Calculated properties

Formula, Space group, Theory, Result
cubic ScCu₄Ga, F4̄3m, MS2, volume of the unit cell 319.4 Å³; number of atoms in the cell 24; volume per atom 13.31 Å³
orthorhombic In₄NSb₃, Pmm2, r2SCAN, unit-cell volume (8 atoms) 232.9 Å³